Simulation summary

TaMnIr6 (P4/mmm)
functional: DFT (PBEsol)
remark: another spin order may be lower
total magnetic moment: 2.63 μB per formula unit

Ag8Hg4FeGe3O16 (C2)
functional: r2SCAN meta-GGA
remark: the magnetic order is undecided
total magnetic moment: 4.00 μB per formula unit